Calculations on triclinic HfZrO$_4$(110) [baddeleyite (110)] covered by tetragonal CoSn$_2$(110) with r2SCAN+rVV10 yield a minimum interfacial distance of 1.95 Å and an interface dipole barrier of 1.12 eV.

With r2SCAN+rVV10, we obtain for monoclinic ScAl$_3$N$_4$(010) [wurtzite (11-20)] covered by trigonal GeO$_2$(10-10) a minimum interfacial distance of 1.81 Å and an interface dipole barrier of 2.16 eV.